Simulation summary

ZnSnF6 [No. 148] was studied in HSE06 hybrid DFT, where its theoretical band-gap energy equals 6.36 eV.